At the r2SCAN+rVV10 level, electron self-trapping in Zn3Te2Se (Cc) (remark: no self-trapped carrier was found) shows a trapping energy of 0.00 eV.

According to r²SCAN, a self-trapped hole in Na4MgTeO6 (C2) has a trapping energy of 1.04 eV, a level above valence band of 2.62 eV and a distortion energy of 1.58 eV.